Ag$_{2}$Zn$_{2}$Al [C2/c]; DFT (r2SCAN); energy above hull 13 meV/atom; cohesive energy 2.49 eV/atom; states at Fermi level 0.22 per eV per atom; unenhanced Sommerfeld coefficient 2.55 mJ/(mol K²); density 7.97 g/cm³
BaSr2Ca4 [P3m1]; DFT (r2SCAN); energy above hull 21 meV/atom; cohesive energy 1.98 eV/atom; states at Fermi level 0.64 per eV per atom; unenhanced Sommerfeld coefficient 10.57 mJ/(mol K²); density 2.24 g/cm³
ZrRu$_{5}$Ga$_{4}$ [P4/mmm]; DFT (r2SCAN); energy above hull 73 meV/atom; cohesive energy 5.25 eV/atom; states at Fermi level 0.64 per eV per atom; unenhanced Sommerfeld coefficient 15.0 mJ/(mol K²); density 10.18 g/cm³
FeNb$_{3}$S$_{6}$ [P6$_{3}$22]; DFT (r2SCAN); energy above hull 0.0 meV/atom; cohesive energy 5.37 eV/atom; states at Fermi level 0.48 per eV per atom; unenhanced Sommerfeld coefficient 11.4 mJ/(mol K²); density 4.90 g/cm³ [expt.: density 4.98 g/cm³ (edgarite)]